When a film of Ni3Sn4(100) (C2/m) on CaNb2O6(110) (Pbcn) is calculated with r²SCAN+rVV10, the shortest distance across the interface is 1.83 Å.
When a NiB(111) (Cmcm)/Sb2S3(101) (Pnma) stack is calculated with r²SCAN+rVV10 with HSE06 band edges (remark: this method failed a lab check: a barrier's change between two metals on one substrate), the electron barrier height is 0.59 eV and the hole barrier height is 1.20 eV.
When C8H12Cl2CuN6 (#14) is calculated with r²SCAN+rVV10, the Cl quadrupolar coupling magnitude is 24.4 MHz and the position of the highest-frequency peak in the chlorine NQR spectrum is 12.2 MHz.
We ran r²SCAN with spin–orbit coupling on RbCaH2F (P4/mmm) and found that its magnitude of the valence-band spin splitting is 0.00 meV, its coefficient α of the SOC-induced valence-band spin splitting is 0.00 eV Å, its spin splitting ΔCB is 0.00 meV and its spin-splitting strength α in the conduction band is 0.00 eV Å.
As measured, unstrained Al2TiO5 (Cmcm) has a refractive index of 2.025 (at 589 nm, least principal value). When beta-Al2TiO5 (#63) ((100) biaxial strain, ε = +1.5%) is calculated with DFT (PBEsol), the minimum optical phonon frequency ω_min at the Γ point (imaginary modes negative) is 140.5 cm⁻¹, the orientationally averaged electronic relative permittivity εr,∞ is 4.170 and the long-wavelength index of refraction (isotropic average) is 2.042.
We ran r²SCAN+rVV10 on Ta3SeCl7 (#156) and found that its formation energy is -1.53 eV atom⁻¹.
When TaIr (#62) is calculated with DFT-LDA (remark: doubtful: it includes the strain energy of another functional's geometry), the formation energy is -0.55 eV atom⁻¹.
When FeIr2 (#8) is calculated with r2SCAN meta-GGA, the avg. Bader charge (Fe) is 0.68 e and the avg. Bader charge (Ir) is -0.34 e.